When W3MoO12 in Cmmm is calculated with DFT-LDA, the cell volume is 434.0 Å³ and the number of formula units Z is 2. We ran DFT (PBEsol) on Mg2Si2PSb3 in C2 and found that its cell volume is 435.3 Å³ and its number of formula units Z is 2. We ran MS-B86bl on AuIrS2 in R-3m and found that its cell volume (hexagonal axes, 12 atoms) is 230.5 Å³. When SrSbO3 in C2/m is calculated with SevenNet-l3i5 (machine-learned potential), the cell volume (Z = 4) is 295.6 Å³ and the volume per atom is 14.78 Å³. When LiBSnO4 in I-4 is calculated with MACE-MPA-0+D3(BJ) (machine-learned potential), the cell volume (14 atoms) is 154.6 Å³. We ran rVV10 on Cd3Sb2S4Te2 in R-3m and found that its cell volume (hexagonal axes) is 841.2 Å³ and its number of atoms in the cell is 33. We ran HSE06 hybrid DFT on In3ScS6 in R3 and found that its cell volume (hexagonal axes) is 657.0 Å³ and its number of formula units Z is 3. When BiAuCs2 in P4_2/m is calculated with r2SCAN meta-GGA, the cell volume is 728.0 Å³, the number of atoms in the cell is 16 and the volume per atom is 45.50 Å³. When ZnAuTi4C2 in P-6m2 is calculated with AM05, the cell volume is 107.5 Å³, the number of atoms in the cell is 8 and the volume per atom is 13.44 Å³. We ran r2SCAN meta-GGA on GaNi2La2 in C2/c and found that its cell volume is 409.0 Å³ and its number of atoms in the cell is 20. When Cd5SeTe4 in R3m is calculated with DFT-LDA, the cell volume (hexagonal axes, 30 atoms) is 941.9 Å³ and the volume per atom is 31.40 Å³. When VMo2Mn3 in P4/mmm is calculated with SevenNet-l3i5 (machine-learned potential), the cell volume is 76.01 Å³, the number of atoms in the cell is 6 and the volume per atom is 12.67 Å³. When BeCuGe2As4 in I-42m is calculated with HSE06 hybrid DFT, the cell volume (Z = 2) is 328.4 Å³. When Ni2ScGe in Fm-3m is calculated with r2SCAN meta-GGA, the cell volume is 212.8 Å³ and the number of formula units Z is 4. We ran r2SCAN meta-GGA on Sr4CaSe3S2 in Cm and found that its cell volume (20 atoms) is 573.0 Å³ and its volume per atom is 28.65 Å³. We ran DFT-LDA on CdI2-type hafnium diselenide and found that its cell volume (Z = 1) is 69.89 Å³. We ran r2SCAN meta-GGA on ZrHfWO6 in P312 and found that its cell volume is 106.0 Å³ and its number of atoms in the cell is 9. We ran r2SCAN meta-GGA on TiBeSi in P-6m2 and found that its cell volume (3 atoms) is 37.83 Å³. When CsLaSeTe in R3m is calculated with SG4, the cell volume (hexagonal axes, Z = 3) is 457.2 Å³ and the volume per atom is 38.10 Å³. We ran r2SCAN+rVV10 on K2CdTe2 in Ibam and found that its cell volume (20 atoms) is 748.2 Å³. We ran DFT-LDA on B5P2AsBi2 in C2 and found that its cell volume is 290.9 Å³ and its number of formula units Z is 2. When Ga2In3Sb5 in Cm is calculated with PET-MAD-S 1.6+D3(BJ) (machine-learned potential), the cell volume is 638.0 Å³ and the number of atoms in the cell is 20. We ran r2SCAN+rVV10 on Ba6PS2At3 in C2/m and found that its cell volume is 930.2 Å³, its number of atoms in the cell is 24 and its volume per atom is 38.76 Å³. We ran DFT-LDA on zirconium diselenide (ZrSe2) in P-3m1 and found that its cell volume (3 atoms) is 71.25 Å³.